At the PET-OMat-S (machine-learned potential) level, wurtzite boron nitride shows a unit cell volume of 23.85 Å³, a number of formula units Z of 2 and a volume per atom of 5.963 Å³.